Computed values

When TlAuGeTe3 (P4/mcc) is calculated with r2SCAN, the net moment per formula unit is 0.00 μB.
When Cu3Mo2O8(OH)2 (P-1) is calculated with r2SCAN+U (remark: the magnetic order is undecided), the magnetic moment is 0.00 μB per formula unit.
When double perovskite Ba2MgUO6 is calculated with r2SCAN+U, the net magnetic moment is 0.00 μB/formula unit.
When Y2ScP3 (P-3m1) is calculated with PBE, the magnetic moment is 0.00 μB/formula unit.
We ran r2SCAN+rVV10 on MgZn4S5 (I-4) and found that its total spin moment per formula unit is 0.00 μB.
We ran HSE06 on TiIrCoIn (F-43m) (remark: other calculations of this phase find no net moment) and found that its total spin moment is 1.0 μB/formula unit.
When SrBe2Si2O7 (Pmn21) is calculated with r2SCAN, the net magnetic moment per formula unit is 0.00 μB.
When L12 MnPt3 (Pm-3m) is calculated with r2SCAN, the magnetic moment is 4.6 μB/formula unit.
We ran r2SCAN+rVV10 on pyrite-type CdS2 (Pa-3) and found that its total spin moment is 0.00 μB/formula unit.
When Pt2ZnAl (Fm-3m) is calculated with r2SCAN, the total spin moment is 0.00 μB/formula unit.
When CaInSb (P4/nmm) is calculated with vdW-DF-cx, the net magnetic moment per formula unit is 0.00 μB.
We ran PBE on CoSi3P3 (Cm) and found that its net magnetic moment per formula unit is 0.00 μB.